First-principles data

Rh/Ru/Ir(111) slab at T = 50 °C with an applied strain of +2% by RPBE harmonic vibrations -> M-CO stretch of atop CO 476 cm⁻¹